- rhombohedral Mg2P2Se6 in R-3: r2SCAN and r2SCAN+rVV10 static dielectric constant 8.7